Calculated properties

- Ga3RhSr2 (space group No. 194): r2SCAN meta-GGA B_0 58 GPa
- LaAcCs2S3O (space group No. 6): r2SCAN meta-GGA cell volume per atom 31.9 Å³ per atom